DFT results

| compound | space group | method | remark | result |
|---|---|---|---|---|
| CsTbS2 | R-3m | PBEsol+SOC | other calculations of this phase find no net moment | magnetic moment per formula unit 5.93 μB |
| K5Sr2O2 | P4/mmm | r2SCAN meta-GGA | - | total magnetic moment 0.00 μB/formula unit |
| CaYPd6B | F-43m | r2SCAN meta-GGA | - | total magnetization per formula unit 0.00 μ_B |
| LaTh3Sb4 | Cmmm | r2SCAN+rVV10 | - | magnetic moment per formula unit 0.00 μB |
| YCuSi | P63/mmc | r2SCAN+rVV10 | - | magnetic moment 0.00 μB/formula unit |
| PdNi2 | P-3m1 | DFT (PBE) | - | magnetic moment per formula unit 1.67 μB |
| CrBiO4 | C2/c | AM05 | another spin order may be lower | magnetic moment per formula unit 1.00 μB |
| CuBeBr3 | C222 | r2SCAN+rVV10 | - | total magnetic moment 0.00 μB per formula unit |
| Fe13Pt3 | Amm2 | r2SCAN meta-GGA | - | net moment 38.38 μB/formula unit |
| Ru9Co | P-6m2 | TPSS | another spin order may be lower | total magnetic moment 1.41 μB per formula unit |
| Zr2Ru3In2 | I4/mmm | r2SCAN meta-GGA | - | magnetic moment 0.00 μB/formula unit |
| RbAgBr3Cl | C2 | r2SCAN+rVV10 | - | total magnetic moment per formula unit 0.00 μB |
| TcAlGe | C2/m | r2SCAN meta-GGA | - | M_tot 0.00 μB per formula unit |
| LaRh2Sn2 | P4/nmm | r2SCAN meta-GGA | - | total magnetic moment per formula unit 0.00 μB |
| CaCuZnMnSe4 | P3m1 | r2SCAN meta-GGA | - | total spin moment per formula unit 0.00 μB |
| YbIrH7 | P-4 | r2SCAN+D4 | - | net magnetic moment 0.00 μB/formula unit |
| BaAu | Pm-3m | r2SCAN meta-GGA | - | total magnetic moment 0.00 μB/formula unit |
| Y15FeO16(O2)8 | Cm | r2SCAN meta-GGA | the magnetic order is undecided | magnetic moment 5.00 μB per formula unit |
| YBi(AsO4)2 | I-4m2 | HSE06 hybrid DFT | - | total spin moment per formula unit 0.00 μB |
| CoPd3 | P4/nmm | PBEsol+SOC | another spin order may be lower | magnetic moment 2.38 μB per formula unit |
| CoVP2O8 | P21/m | PBE+U | other calculations of this phase find no net moment | M_tot 2.00 μB per formula unit |
| IrCl4F6 | P21/c | r2SCAN+rVV10 | - | net moment 3.00 μB/formula unit |
| Co3Si | Pm-3m | r2SCAN+SOC | - | total spin moment 4.48 μB/formula unit |
| ScSbO3 | Pna21 | r2SCAN meta-GGA | - | magnetic moment 0.00 μB per formula unit |